{"formula": "GdNiBC", "sg": "P4/nmm", "xc": "r²SCAN", "volume of the unit cell (8 atoms) [Å³]": 98.56, "volume per atom [Å³]": 12.32}
{"formula": "HfNbGa", "sg": "P4/nmm, tetragonal", "xc": "r²SCAN", "unit cell volume (Z = 2) [Å³]": 110.9}
{"formula": "BaSrTi2O6", "sg": "I4mm", "xc": "PBEsol", "unit-cell volume [Å³]": 246.1, "number of atoms in the cell": 20, "volume per atom [Å³]": 12.31}
{"formula": "VF3", "sg": "Cmcm, orthorhombic", "xc": "r²SCAN", "cell volume V (48 atoms) [Å³]": 707.5}
{"formula": "MgHg4STe4", "sg": "Imm2, orthorhombic", "xc": "PBEsol", "unit cell volume [Å³]": 641.2, "number of atoms in the cell": 20}
{"formula": "BeHCO", "sg": "P3m1", "xc": "optB86b-vdW", "unit cell volume [Å³]": 50.96, "number of atoms in the cell": 8}
{"formula": "Ra2MgUO6", "sg": "Fm-3m, cubic", "xc": "r²SCAN", "unit cell volume [Å³]": 614.8, "number of formula units Z": 4}
{"formula": "CaBrCl", "sg": "Pbca", "xc": "r²SCAN+rVV10", "unit cell volume [Å³]": 631.4, "number of formula units Z": 8}
{"formula": "Zr3S5Te", "sg": "P3m1, trigonal", "xc": "r²SCAN+D3(BJ)", "unit-cell volume (Z = 1) [Å³]": 216.2, "volume per atom [Å³]": 24.02}
{"formula": "Mg2TaN3", "sg": "Imm2", "xc": "PBE", "volume of the conventional unit cell [Å³]": 127.7, "number of formula units Z": 2}
{"formula": "CrAs2", "sg": "Pa-3, cubic", "xc": "PBEsol", "volume of the unit cell (12 atoms) [Å³]": 215.3, "volume per atom [Å³]": 17.94}
{"formula": "PbBO3", "sg": "R-3, rhombohedral", "xc": "r²SCAN", "volume of the conventional unit cell (hexagonal axes) [Å³]": 385.2, "number of formula units Z": 6}